First-principles data

Formula; Symmetry; Method; Result
orthorhombic Si4C3Ge; Amm2, orthorhombic; DFT (LDA); cell volume V (16 atoms) 196.0 Å³
cubic CSi7; P-43m, cubic; DFT (LDA); "cell volume V 134.0 Å³; number of formula units Z 1"
tetragonal zircon BiVO4; I41/amd; DFT-PBEsol; "cell volume V 342.0 Å³; number of atoms in the cell 24"
spinel zinc indate; -; DFT (LDA); "cell volume V 697.7 Å³; number of formula units Z 8; volume per atom 12.46 Å³"
orthorhombic ScCoAl2; Cmcm, orthorhombic; DFT (r2SCAN); "cell volume V (16 atoms) 251.2 Å³; volume per atom 15.70 Å³"
orthorhombic Hf3SiO8; Immm, orthorhombic; MACE-MPA-0 (machine-learned potential); "cell volume V 275.1 Å³; number of atoms in the cell 24; volume per atom 11.46 Å³"
trigonal zirconium molybdate (ZrMo2O8); P-3m1, trigonal; vdW-DF-cx; cell volume V (Z = 1) 171.0 Å³
Mg2AgIn; Fm-3m; DFT (r2SCAN); "cell volume V 321.4 Å³; number of formula units Z 4"
L12 Pt3Al; -; DFT (r2SCAN); "cell volume V 58.83 Å³; number of formula units Z 1; volume per atom 14.71 Å³"
RbLiZrF6; P312; SCAN0; "cell volume V 151.1 Å³; number of atoms in the cell 9"
orthorhombic Hf4Fe4Ir2Rh2AlIn3; Fmm2, orthorhombic; DFT-PBEsol; "cell volume V 975.1 Å³; number of formula units Z 4"
tetragonal Mg6ZnCrO8; P4/mmm, tetragonal; r2SCAN+U; "cell volume V 152.6 Å³; number of atoms in the cell 16"